Calculated properties

Calculations on Ba on Hf's site next to W on Hf's site in monoclinic HfO2 (P21/c) with DFT (r2SCAN) (remark: the host may rearrange around Ba_Hf–W_Hf(+3); the host may rearrange around Ba_Hf(+1); a lower state of Ba_Hf(+1) may be missing) yield a binding energy of the complex (isolated defects minus complex) for (Ba<sub>Hf</sub>–W<sub>Hf</sub>) (q = +3) formed from Ba<sub>Hf</sub> (q = +1) + W<sub>Hf</sub> (q = +2) of -0.29 eV.

Calculations on a substitutional Al impurity at the Zn site paired with a substitutional F impurity at the O site in indium gallium zinc oxide (InGaZnO<sub>4</sub>) (P2/m) (ordered alloy structure) with DFT (r2SCAN) yield a binding energy of the complex (isolated defects minus complex) for (Al<sub>Zn</sub>–F<sub>O</sub>) (q = +2) formed from Al<sub>Zn</sub> (q = +1) + F<sub>O</sub> (q = +1) of -0.43 eV.

Calculations on a substitutional O impurity at the C site paired with a substitutional S impurity at the C site in 4H-carborundum (P6<sub>3</sub>mc) with hybrid DFT (HSE06) (remark: O_C–S_C(+4) may not be converged) yield a binding energy of the complex (isolated defects minus complex) for (O<sub>C</sub>–S<sub>C</sub>) (q = +4) formed from O<sub>C</sub> (q = +2) + S<sub>C</sub> (q = +2) of -1.71 eV.

With hybrid DFT (HSE06), we obtain for a substitutional Al impurity at the Zn site paired with a substitutional In impurity at the Zn site in zinc monoxide (ZnO) a binding energy of the complex (isolated defects minus complex) for p-type limit, E<sub>F</sub> = E<sub>v</sub> of -0.48 eV, a binding energy of the complex (isolated defects minus complex) for E<sub>F</sub> = E<sub>v</sub> + E<sub>g</sub>/2 of -0.48 eV, a binding energy of the complex (isolated defects minus complex) for n-type limit, E<sub>F</sub> = E<sub>c</sub> of -0.48 eV and a binding energy of the complex (isolated defects minus complex) for neutral defects of -0.48 eV.

Calculations on a substitutional F impurity at the O site paired with a substitutional Ti impurity at the Al site in sapphire (aluminium oxide) with hybrid DFT (HSE06) yield a binding energy of the complex (isolated defects minus complex) for (F<sub>O</sub>–Ti<sub>Al</sub>) (q = +2) formed from F<sub>O</sub> (q = +1) + Ti<sub>Al</sub> (q = +1) of -0.52 eV, a binding energy of the complex (isolated defects minus complex) for (F<sub>O</sub>–Ti<sub>Al</sub>) (q = +1) formed from F<sub>O</sub> (q = +1) + Ti<sub>Al</sub> (q = 0) of 0.08 eV, a binding energy of the complex (isolated defects minus complex) for (F<sub>O</sub>–Ti<sub>Al</sub>) (q = 0) formed from F<sub>O</sub> (q = +1) + Ti<sub>Al</sub> (q = -1) of 0.84 eV and a binding energy of the complex (isolated defects minus complex) for (F<sub>O</sub>–Ti<sub>Al</sub>) (q = -2) formed from F<sub>O</sub> (q = -1) + Ti<sub>Al</sub> (q = -1) of 0.83 eV.

With hybrid DFT (HSE06), we obtain for a substitutional As impurity at the Si site paired with a substitutional C impurity at the Si site in α-quartz silicon(IV) oxide (P3<sub>2</sub>21) (remark: the host may rearrange around As_Si–C_Si(-1)) a binding energy of the complex (isolated defects minus complex) for E<sub>F</sub> = E<sub>v</sub> + E<sub>g</sub>/2 of 0.47 eV.

Calculations on Sc on Zr's site next to interstitial F in monoclinic ZrO2 (P21/c) with hybrid DFT (HSE06) (remark: Sc_Zr–F_i can rearrange into a lower defect; F_i can rearrange into a lower defect) yield a binding energy of the complex (isolated defects minus complex) for (Sc<sub>Zr</sub>–F<sub>i</sub>) (q = -2) formed from Sc<sub>Zr</sub> (q = -1) + F<sub>i</sub> (q = -1) of -0.08 eV.

With hybrid DFT (HSE06), we obtain for S on As's site next to Si on As's site in zinc-blende GaAs (F-43m) a binding energy of the complex (isolated defects minus complex) for p-type limit, E<sub>F</sub> = E<sub>v</sub> of 0.30 eV, a binding energy of the complex (isolated defects minus complex) for E<sub>F</sub> = E<sub>v</sub> + E<sub>g</sub>/2 of 0.30 eV, a binding energy of the complex (isolated defects minus complex) for n-type limit, E<sub>F</sub> = E<sub>c</sub> of 0.30 eV and a binding energy of the complex (isolated defects minus complex) for neutral defects of 1.65 eV.

With hybrid DFT (HSE06), we obtain for Fe on Ga's site next to Sn on Ga's site in β-Ga2O3 (C2/m) a binding energy of the complex (isolated defects minus complex) for Fermi level at the host's own trapped hole's level of -0.38 eV, a binding energy of the complex (isolated defects minus complex) for E<sub>F</sub> = E<sub>v</sub> + E<sub>g</sub>/2 of 0.03 eV, a binding energy of the complex (isolated defects minus complex) for n-type limit, E<sub>F</sub> = E<sub>c</sub> of 0.46 eV and a binding energy of the complex (isolated defects minus complex) for neutral defects of 0.85 eV.